Ge2Si in No. 164 / LDA / volume of the conventional unit cell (Z = 2) 128.3 Å³
V3W2C3 in No. 139 / PBEsol / volume of the conventional unit cell 170.9 Å³ / number of formula units Z 2
Mn2TaSi in No. 225 / r²SCAN+rVV10 / unit cell volume 196.8 Å³ / number of formula units Z 4
IrRhGe4 in No. 141 / PBEsol / volume of the unit cell (24 atoms) 408.2 Å³ / volume per atom 17.01 Å³
InAuO in No. 123 / WC (remark: doubtful: it relaxed to a cell whose proportions differ from the given one's by over 8%) / cell volume V 51.99 Å³ / number of formula units Z 1
Sn3S3Se2Te in No. 156 / vdW-DF3-opt2 / volume of the unit cell (9 atoms) 227.6 Å³
Ti2Bi5Se12 in C2/m / r2SCAN / cell volume V 1052 Å³ / number of formula units Z 2
VTlH in No. 139 / r2SCAN / volume of the conventional unit cell (12 atoms) 186.6 Å³
YSc4S6 in No. 63 / r2SCAN / cell volume V (Z = 4) 846.1 Å³
BaBiO(BO3) in No. 12 / r2SCAN / volume of the conventional unit cell 414.4 Å³ / number of atoms in the cell 28
Ti5Ru8Sn3 in No. 221 / r²SCAN+rVV10 / unit cell volume 239.4 Å³ / number of atoms in the cell 16
elpasolite Cs2NaYCl6 / LDA / cell volume V 1121 Å³ / number of formula units Z 4 / volume per atom 28.03 Å³
Hf16Ni31Al16Pb in I-4m2 / r2SCAN / unit cell volume 1797 Å³ / number of formula units Z 2
Ta2V3 in Fmmm / HSE06 / unit cell volume (Z = 4) 303.6 Å³
FeNi3 in P63/mmc / r2SCAN / unit cell volume 86.64 Å³ / number of formula units Z 2
SnHg2ZnTe4 in No. 156 / r²SCAN+SOC / unit cell volume (Z = 1) 285.6 Å³